Calculated properties

crystal	symmetry	case	method	result
Pt₄Y₃Ca₃	No. 38	-	r2SCAN meta-GGA	4d-projected electron count per Y site in the occupied bands 2.1; normalized first moment of the occupied Y 4d projected density of states about EF -2.61 eV; 5d-projected electron count per Pt site in the occupied bands 9.2; normalized first moment of the occupied Pt 5d projected density of states about EF -3.35 eV
BiY₂O₂	No. 139	-	MACE-MPA-0 (machine-learned potential)	lowest zone-center optical phonon frequency (negative if imaginary) 56.10 cm-1
Ti₂ZrGeO₈	No. 65	-	HSE06 hybrid DFT	theoretical minimum direct band gap 3.584 eV
magnesium selenate	No. 62	positive charge carriers (holes)	r2SCAN + SOC	Seebeck coefficient (1e+18 cm⁻³ doping, 300 K) 680 μV/K; Seebeck coefficient (1e+19 cm⁻³ doping, 300 K) 482 μV/K; Seebeck coefficient (1e+20 cm⁻³ doping, 300 K) 288 μV/K; Seebeck coefficient (1e+21 cm⁻³ doping, 300 K) 115 μV/K